We ran r2SCAN meta-GGA on a vacancy of Si next to interstitial H in Si2N2O in Cmc21 (remark: the host may rearrange around v_Si–H_i(-1); the host may rearrange around v_Si(-2); v_Si can rearrange into a lower defect) and found that its binding energy (positive if they attract) (v_Si(-2) + H_i(+1) → v_Si–H_i(-1)) is 3.45 eV.

When Ga3NPSb in P3m1 (at 6 GPa) is calculated with MACE-MPA-0 (machine-learned potential) (remark: doubtful: it relaxed to a cell whose proportions differ from the given one's by over 8%), the lowest optical phonon at the zone centre (negative if imaginary) is 17.40 cm⁻¹.

When AuF$_{5}$ in C2/c is calculated with r2SCAN+rVV10, the formation energy is -0.88 eV per atom.

When Na$_{2}$SnOsO$_{6}$ in P2$_{1}$/c is calculated with r2SCANh, the formation energy is -1.54 eV per atom.

We ran HSE06 hybrid DFT on Sr$_{3}$SmRhO$_{6}$ in R$\bar{3}$c (remark: 4f levels left out) and found that its calculated band gap is 3.95 eV.

When AlPd$_{2}$ in I4/mmm is calculated with DFT (PBEsol) (remark: without LO-TO splitting), the highest zone-center phonon frequency is 315 cm⁻¹.

When holes in hexagonal delafossite CuScO$_{2}$ is calculated with HSE06 + SOC, the highest power factor over relaxation time (300 K) is 38 ×10¹⁰ W/(m K² s), the highest power factor over relaxation time (600 K) is 67 ×10¹⁰ W/(m K² s) and the highest power factor over relaxation time (900 K) is 82 ×10¹⁰ W/(m K² s).

We ran r2SCAN+U shifted to the HSE06 gap on Li$_{2}$SrMnCl$_{6}$ in R3 and found that its refractive index at long wavelengths is 1.72, its electronic permittivity is 2.95, its refractive index at 589 nm is 1.74, its birefringence at long wavelengths is 0.008, its birefringence at 589 nm is 0.008 and its Abbe number is 45.